Simulation summary

formula & space group & case & theory & remark & result \\
\hline
MgCdSe2 & P-4m2 & temperature: 300, grain: 20 & Boltzmann equation in r²SCAN+rVV10 & - & directionally averaged lattice thermal conductivity κ$_{L}$ at 300 K from the r2SCAN phonon BTE 6.83 W/(m K); 300 K lattice thermal conductivity (LTC) in the lowest-κ direction from r2SCAN Boltzmann transport calculations 5.99 W/(m K); max/min LTC anisotropy at 300 K (DFT-r2SCAN + BTE) 1.21; r2SCAN BTE mode-averaged phonon linewidth normalized by frequency at 300 K 1.23 %; relative coherence contribution to the lattice thermal conductivity at 300 K (BTE, r2SCAN) 0.91 %; orientationally averaged lattice contribution to the thermal conductivity for a crystallite size of 20 nm at 300 K (vdW-corrected r2SCAN) 2.12 W/(m K) \\
orthorhombic Si$_{16}$BC$_{14}$N & Pmm2 & temperature: 300, grain: 20 & Boltzmann equation in r²SCAN & - & directionally averaged lattice thermal conductivity κ$_{L}$ at 300 K from the r2SCAN phonon BTE 264.52 W/(m K); 300 K lattice thermal conductivity (LTC) in the lowest-κ direction from r2SCAN Boltzmann transport calculations 240.61 W/(m K); max/min LTC anisotropy at 300 K (DFT-r2SCAN + BTE) 1.15; r²SCAN κ$_{l}$,avg at T = 300 K and grain size d = 20 nm 26.7 W/(m K) \\
orthorhombic cesium indium antimonide CsInSb$_{4}$ & Pnma & temperature: 300 & Boltzmann equation in r²SCAN & - & directionally averaged lattice thermal conductivity κ$_{L}$ at 300 K from the r2SCAN phonon BTE 1.24 W/(m K); 300 K lattice thermal conductivity (LTC) in the lowest-κ direction from r2SCAN Boltzmann transport calculations 0.50 W/(m K); max/min LTC anisotropy at 300 K (DFT-r2SCAN + BTE) 5.23; r2SCAN BTE mode-averaged phonon linewidth normalized by frequency at 300 K 1.10 %; relative coherence contribution to the lattice thermal conductivity at 300 K (BTE, r2SCAN) 6.48 % \\
monoclinic cesium molybdenum fluoride CsMoF$_{4}$ & P2$_{1}$/c & temperature: 300 & Boltzmann equation in r²SCAN & without scattering by spins & directionally averaged lattice thermal conductivity κ$_{L}$ at 300 K from the r2SCAN phonon BTE 0.64 W/(m K); 300 K lattice thermal conductivity (LTC) in the lowest-κ direction from r2SCAN Boltzmann transport calculations 0.48 W/(m K); max/min LTC anisotropy at 300 K (DFT-r2SCAN + BTE) 1.55 \\